Simulation summary

[LDA] InPt2Lu in P63/mmc, compare: mixture: computed band gap in LDA = 0.00 eV